First-principles data

With HSE06, we obtain for c-AsB an aa component of the lattice thermal conductivity tensor at 300 K (phonon Boltzmann equation, DFT-HSE06) of 1572.22 W m-1 K-1, a lattice thermal conductivity κb at 300 K from HSE06 BTE calculations of 1572.22 W m-1 K-1, a BTE-predicted c-direction phonon thermal conductivity κph at 300 K in HSE06 of 1572.22 W m-1 K-1, a mean free path above which phonons carry half of the heat at 300 K (Boltzmann transport, HSE06) of 1405.7 nm, an isotopically pure mean κL at 300 K (HSE06, BTE) of 1873.31 W m-1 K-1 and a relative contribution of four-phonon processes to the scattering of heat-carrying modes at 300 K, from the Boltzmann transport equation with HSE06 of 24.0 %. When it is measured, the thermal conductivity is 1000 W/(m K) and the thermal conductivity is 1260 W/(m K) (zincblende, single crystal, 298 K, isotopically pure 10B, highest of many spots, time-domain thermoreflectance).